DFT results

Formula  Symmetry  Functional  Remark  Total spin moment [μB per formula unit]
Cu3Au-type CrPt3  -  PBEsol  -  2.66
Cu7MgGe8O24  P2/m  PBEsol  -  0.00
Co2Pd2Ni5  No. 12  r²SCAN  -  8.26
OsHBr2Cl4  C2/m  mBEEF  another spin order may be lower  3.00